{"compound": "Au2 Cu1 Ti1", "space_group": "P4/mmm", "method": "PBEsol", "E_f [eV per atom]": -0.27}
{"compound": "C3 Nb1 W1 Zr1", "space_group": "P3m1", "method": "WC", "remark": "doubtful: it includes the strain energy of another functional's geometry", "E_f [eV per atom]": -0.52}